DFT results

| compound | symmetry | case | method | remark | result |
|---|---|---|---|---|---|
| Na3Cd2AsO6 | C2/m, monoclinic | Si-for-As substitution (Si_As) | r2SCAN with HSE06 band edges | further charges may be stable | unpaired electrons (charge 0) 1; unpaired electrons (charge -1) 0.00 |
| WO3 | P2_1/c, monoclinic | N-for-O substitution (N_O), 4e (0.04, 0.54, 0.28) | r2SCAN with HSE06 band edges | - | unpaired electrons (charge +3) 0.00; unpaired electrons (charge +2) 1; unpaired electrons (charge +1) 0.00; unpaired electrons (charge -1) 0.00 |